crystal, symmetry, functional, strongest IR peak position [cm-1], IR intensity of the most intense mode [km/mol], sum of infrared (IR) band intensities [km/mol], highest LO frequency of the IR-active modes [cm-1], observed
Rb2CdCl4, I4/mmm, r2SCAN+rVV10 and r2SCAN, 272, 227, 807, 293, -
orthorhombic lutetium orthoaluminate (LuAlO₃), "Pnma, no. 62", r²SCAN, 449, 557, 4020, 758, -
HoP5, P21/m, r²SCAN, 479, 182, 651, 485, -
Sc3AsO7, C2221, r²SCAN, 424, 1070, 11339, 873, -
orthorhombic indium(II) selenide (InSe), "Pnnm, no. 58", r2SCAN+rVV10 and r2SCAN, 146, 189, 501, 205, -
alpha-sodium disulphide, -, r²SCAN, 207, 266, 494, 273, -
BaFe4Sb2O12, I4/m, r2SCAN+U and HSE06, 408, 2124, 16391, 762, -
cubic Cu₃Fe₄LuO₁₂, "Im-3, no. 204", r2SCAN+U and HSE06, 504, 11721, 19387, 660, -
orthorhombic AuK₂Sb, "Cmcm, no. 63", r2SCAN+rVV10 and r2SCAN, 157, 72.1, 336, 191, -
tetragonal CuFSeSr, "P4/nmm, no. 129", r²SCAN, 233, 302, 915, 381, -
triclinic B₂FeO₄, "P-1, no. 2", r2SCAN+U and HSE06, 1008, 1839, 6329, 1246, -
LiCa3SbO6, R-3c, r²SCAN, 240, 1501, 7331, 728, -
rhombohedral F₆IrZn, "R-3, no. 148", r2SCAN and HSE06, 551, 1029, 2134, 651, -
trigonal CaIrO₆Pd, "P-31c, no. 163", r2SCAN and HSE06, 508, 5362, 8840, 685, -
ZnO, P63mc, r²SCAN, 392, 671, 1014, 562, "ZnO (wurtzite, P63mc): zone-centre LO phonon 579 cm⁻¹ (E1, Raman)"
CuAlCr4S8, F-43m, r2SCAN and HSE06, 428, 1975, 4189, 452, -